Rb₂SnCl₆(111) (Fm3̄m) covered by NbSi₂(0001) (P6₂22); r²SCAN+rVV10; shortest distance across: 2.30 Å; interface dipole: -0.224 eV
PbSe(100) (Fm3̄m) covered by Ni₃Se₂(101̄1) (R32); r²SCAN+rVV10; shortest distance across: 2.46 Å
Pm-3m HfRu(100) on P42/mnm SnO2(100), fit 3; r²SCAN+rVV10; shortest distance across: 1.99 Å; interface dipole: -1.14 eV
InBO₃(101̄1) (R3̄c) covered by Pd(111) (Fm3̄m); r²SCAN+rVV10; shortest distance across: 2.10 Å; interface dipole: 0.168 eV
MgSe(100) (Fm3̄m) covered by SiO₂(001) (P4₁2₁2); r²SCAN+rVV10; shortest distance across: 1.88 Å
InAs(100) (F4̄3m) covered by Mo₂N(001) (I4₁/amd); r²SCAN+rVV10; shortest distance across: 2.62 Å; interface dipole: -1.81 eV
WN(101̄0) (P6̄m2) covered by LiPd(101̄0) (P6̄m2); r²SCAN+rVV10; shortest distance across: 2.00 Å
Y₂O₃(110) (Ia3̄) covered by TiSi₂(021) (Cmcm); r²SCAN+rVV10; shortest distance across: 1.73 Å; interface dipole: 2.96 eV
I-4 Ni3P(100) on P4/nmm SrTiN2(001); r²SCAN+rVV10; shortest distance across: 1.81 Å; interface dipole: 2.79 eV
Ar(111) (Fm3̄m) covered by Mo(100) (Im3̄m), coincidence cell 4; r²SCAN+rVV10; shortest distance across: 3.58 Å; interface dipole: 0.840 eV
MgO(100) (Fm3̄m) covered by TiAlN₂(001) (P4/mmm) [rock salt (100)]; r²SCAN+rVV10; shortest distance across: 2.06 Å; interface dipole: 2.36 eV
TbNiSb(100) (F4̄3m) covered by LaPd₃(100) (Pm3̄m); r²SCAN+rVV10; shortest distance across: 2.48 Å; interface dipole: 1.28 eV
Cu₂CdSnS₄(001) (I4̄2m) covered by SiTe₂(011̄1) (P3̄m1); r²SCAN+rVV10; shortest distance across: 2.62 Å; interface dipole: -0.53 eV
KMgH₃(100) (Pm3̄m) covered by NaCl(100) (Fm3̄m); r²SCAN+rVV10; shortest distance across: 2.46 Å
NbAs(001) (I4₁md) covered by ErSb(100) (Fm3̄m); r²SCAN+rVV10; shortest distance across: 2.78 Å
Cs₂HgO₂(001) (I4/mmm) covered by WSi₂(001) (I4/mmm); r²SCAN+rVV10; shortest distance across: 3.56 Å; interface dipole: 1.82 eV
SrBi₂Ta₂O₉(100) (Cmc2₁) covered by MgIn₂S₄(100) (Fd3̄m); r²SCAN+rVV10; shortest distance across: 1.93 Å; interface dipole: 0.51 eV
Na₂S₅(110) (Pnma) covered by Pb₂ZrTiO₆(100) (I4mm) [perovskite (110)]; r²SCAN+rVV10; shortest distance across: 2.28 Å
R-3m Bi2Te2Se(0001) on I-42d CuPN2(100); r²SCAN+rVV10; shortest distance across: 2.58 Å
Fm-3m YSe(100) on P21/c SrBiO3(10-1); r²SCAN+rVV10; shortest distance across: 1.99 Å; interface dipole: -0.73 eV
Fm-3m LaMg3(110) on Ia-3 In2O3(110); r²SCAN+rVV10; shortest distance across: 1.96 Å; interface dipole: -0.20 eV
NbP(001) (I4₁md) covered by MoP(101̄0) (P6̄m2), coincidence cell 2; r²SCAN+rVV10; shortest distance across: 2.51 Å
Cmcm ZrSi2(010) on P4/mmm Ca3BN3(110); r²SCAN+rVV10; shortest distance across: 2.11 Å
Si(111) (Fd3̄m) covered by SrCl₂(111) (Fm3̄m); r²SCAN+rVV10; shortest distance across: 2.28 Å
KNdTe₂(0001) (R3̄m) covered by Re(0001) (P6₃/mmc); r²SCAN+rVV10; shortest distance across: 3.38 Å; interface dipole: 2.86 eV
TiN(100) (Fm3̄m) covered by TaAs(001) (I4₁md); r²SCAN+rVV10; shortest distance across: 2.27 Å
MgO(100) (Fm3̄m) covered by WC(101̄0) (P6̄m2); r²SCAN+rVV10; shortest distance across: 2.27 Å; interface dipole: 1.49 eV
Fm-3m Cu(111) on F-43m BeSe(111)A, fit 3; r²SCAN+rVV10; shortest distance across: 2.35 Å; interface dipole: 1.18 eV
C(110) (Fd3̄m) covered by CuBSe₂(110) (I4̄2d); r²SCAN+rVV10; shortest distance across: 1.64 Å
ZrO₂(100) (Pca2₁) covered by Pd₄Se(001) (P4̄2₁c); r²SCAN+rVV10; shortest distance across: 2.07 Å; interface dipole: 0.136 eV
I41/amd Mo2N(001) on Fm-3m PbS(100); r²SCAN+rVV10; shortest distance across: 2.54 Å
I41md NbP(001) on F-43m GaP(100); r²SCAN+rVV10; shortest distance across: 2.37 Å